Simulation summary

## ordered Mg0.8Zn0.2S (space group R3m, no. 160), [11-20] axis strained uniaxially by +0.75%
GGA-PBEsol results
directionally averaged hole effective mass (harmonic mean): 0.663 m_e
elastic strain energy: 0.214 meV atom⁻¹
longitudinal stress in uniaxial tension (+) or compression (−): 0.426 GPa

## HfZr2PbO8 (space group I-42m)
r²SCAN results
frequency of the lowest Γ-point optical mode (negative values denote imaginary frequencies): 41.18 cm-1
average ε∞: 5.407
directionally averaged long-wavelength refractive index: 2.325
optical birefringence (extraordinary minus ordinary): -0.153

## Ba2Zn3In2 intermetallic (space group C2/m, no. 12), neutral Zn_{i} center, 28 atoms per supercell, pure elements as reference
GGA-PBEsol results
E_f: 0.02 eV

## potassium palladium hydride (K6PdH2) (space group P-3m1, no. 164)
r²SCAN+rVV10 results
ΔHf: -0.11 eV atom⁻¹

## ordered SrSe0.5S0.5 (space group P4/mmm, no. 123), CB electrons
HSE06 with spin–orbit coupling results
maximum PF/τ at 300 K: 10 ×10¹⁰ W/(m K² s)
maximum PF/τ at 600 K: 28 ×10¹⁰ W/(m K² s)
maximum PF/τ at 900 K: 51 ×10¹⁰ W/(m K² s)

## C24H28N4O4 (space group P-1, no. 2)
r²SCAN+rVV10 results
ΔHf: -0.06 eV atom⁻¹

## Ba2Ti3Nb4O18 (space group P21/c)
r²SCAN results
volume: 12.7 Å³ per atom

## BBrMg2N2 (space group C2/c, no. 15)
r²SCAN results
EFG tensor eigenvalue Vzz for Mg: -3.65 ×10²¹ V/m²
Mg quadrupolar asymmetry parameter ηQ: 0.95
absolute value of eQV_zz/h at the magnesium nucleus: 17.6 MHz
Mg NQR frequency ν_NQR (highest line): 4.68 MHz
EFG tensor eigenvalue Vzz for B: -4.01 ×10²¹ V/m²
B quadrupolar asymmetry parameter ηQ: 0.03

## fcc Cu (111) on a rhombohedral LiTaO3 (11-20) substrate
r²SCAN+rVV10 results
remark: this method failed a lab check: work of separation
work of separation (WoS): 0.960 J m-2

## GdCuMnGe2 (space group I-4m2)
MVS results
net magnetic moment μ: 2.18 μB/atom

## Ti (10-10) contact to 1L-InSe
r²SCAN+rVV10 with HSE06 band edges results
remark: the sheet didn't stay whole; this method failed a lab check: a barrier's change between two contacts, against spectra
electron barrier height: 0.926 eV
hole barrier height: 1.49 eV

## CaGeO5Ti (space group C2/c, no. 15)
r²SCAN results
energy above the convex hull: 0.0 meV atom⁻¹
E_coh per atom: 5.97 eV atom⁻¹
volumetric mass density: 4.13 g/cm^3